Simulation summary

* monoclinic C8H16FeN4Na2O4S2 (space group P21/c), (001) face, outermost layer 2 H (out of CH2), subsurface C (out of CH2), H, H, HN, H, H, CO, C, S, HO, N, C, Na2Fe, C, N, HO, S, C, CO, H, H, HN, H, H, CH2, CH2 and H: r²SCAN+rVV10 energy per unit area to cleave the crystal 26.7 meV/Å^2, direction-averaged surface stress (tensile positive) 0.0 N/m